LaCrAsO (space group P4/nmm); DFT-r2SCAN; energy above the convex hull: 0.0 meV per atom; E<sub>coh</sub>: 5.31 eV atom⁻¹; electronic DOS g(E<sub>F</sub>): 0.51 per eV per atom; band value of the electronic specific heat coefficient: 4.80 mJ/(mol K²); calculated density: 6.19 g/cc
La<sub>3</sub>IrPd (space group C2/m); DFT-r2SCAN; energy above the convex hull: 50 meV per atom; E<sub>coh</sub>: 5.30 eV atom⁻¹; electronic DOS g(E<sub>F</sub>): 0.79 per eV per atom; band value of the electronic specific heat coefficient: 9.35 mJ/(mol K²); calculated density: 7.65 g/cc; energy of formation including the spin-orbit interaction: -0.681 eV atom⁻¹